Tl2Al5 (#12) by DFT-LDA -> cell volume V 282.7 Å³, number of atoms in the cell 14
NaLiMnO3 (#12) by r²SCAN+U -> unit cell volume (Z = 4) 226.3 Å³
Cu3TeS3Cl (R3m) by PBE+D3(BJ) -> unit cell volume (hexagonal axes, 24 atoms) 469.7 Å³
γ′-Fe3PtN by r2SCAN meta-GGA -> unit cell volume (Z = 1) 56.91 Å³